LaRuGe in P4/nmm, #129 was studied in r2SCAN meta-GGA, where its G equals 36.7 GPa, its modulus of elasticity equals 94.5 GPa, its Poisson's ratio equals 0.29, its ρ equals 7.80 g/cc, its bulk modulus equals 67.6 GPa and its universal anisotropy index A^U equals 2.4.
NiSiO3 in C2/c (at 300 K) was studied in r2SCAN+U, where its 50% thermal conductivity accumulation frequency at 100 nm grain size equals 109 1/cm and its 90% thermal conductivity accumulation frequency at 100 nm grain size equals 329 1/cm.
Hf2TiC3 in P-3m1, #164 was studied in r2SCAN meta-GGA (remark: metallic, and in good metals electrons carry most of the heat), where its electronic thermal conductivity LσT at room temperature (Wiedemann–Franz) equals 52 W/m·K, its bulk modulus divided by modulus of rigidity equals 1.31, its compressional wave velocity equals 6.93 km/s, its transverse acoustic velocity equals 4.27 km/s, its average acoustic velocity equals 4.71 km/s, its Debye characteristic temperature equals 617 K and its lower limit of lattice thermal conductivity equals 1.7 W/m·K.
CoGeSTe in Cm, #8 was studied in r2SCAN meta-GGA (remark: without LO-TO splitting), where its highest optical phonon frequency at Γ equals 349 1/cm.
Y3Zn2In2 in C2/m, #12 was studied in r2SCAN meta-GGA, where its average atomic basin volume of yttrium from Bader analysis equals 18.3 Å^3, its average atomic basin volume of zinc from Bader analysis equals 23.0 Å^3 and its average atomic basin volume of indium from Bader analysis equals 36.2 Å^3.
YIrGa5 in P4/mmm, #123 was studied in r2SCAN meta-GGA, where its unscreened intraband plasma energy equals 5.07 eV, its lowest principal unscreened plasma frequency equals 4.41 eV, its lowest plasmon energy ħω_pl equals 14.65 eV, its opaque-surface solar absorptance α_sol equals 40 %, its daylight transmittance of a 10 nm film equals 22 % and its width of the energy range where the principal components of Re ε differ in sign equals 0.00 eV.
Within r2SCAN meta-GGA, Ca2Pd4GeSi in P-3m1 is found to have a calculated bandgap energy of 0.00 eV.
Within HISS, the (110) surface of TiNb2CN2 in I4/mmm (4.3 Å film) (remark: doubtful) is found to have a mean density of states in a window of roughly ±0.2 eV centred on E_F of 0.322 states/eV per atom.
Within GGA-PBEsol, Sr2SbSnBi in P21/m, #11 (remark: without LO-TO splitting) is found to have a highest optical phonon frequency at Γ of 141 1/cm.
Within r2SCAN meta-GGA, amorphous Zr10.7Hf8.9Si8.9Mg7.1O64.3 (remark: a learned potential made the glass) is found to have a static dielectric constant ε_0 of 13.823.
C19H18O in C2, #5 was studied in r2SCAN+rVV10, where its calculated minimum direct energy gap equals 2.73 eV.
Within r2SCAN meta-GGA, Ca3Ac2Sb3O14 in C2/m, #12 is found to have a D(E_F) with spin-orbit interaction of 0.23 per eV per atom.
Within r2SCAN meta-GGA, Sc6Ru5Cu in Immm is found to have a bulk modulus B_0 of 141 GPa.
Rh6Al5Si in Immm, #71 was studied in r2SCAN meta-GGA, where its average volume per atom equals 13.1 Å³/atom.
CrW2TeO12 in P1 was studied in r2SCAN meta-GGA, where its elastic constant C24 equals -27.7 GPa, its elastic constant C25 equals -0.7 GPa, its elastic constant C26 equals 0.9 GPa, its elastic constant C34 equals -21.8 GPa, its elastic constant C35 equals 2.3 GPa and its elastic constant C36 equals 1.5 GPa.
Within r2SCAN meta-GGA, zircon-type ytterbium phosphate is found to have an ytterbium site moment of 0.97 Bohr magnetons.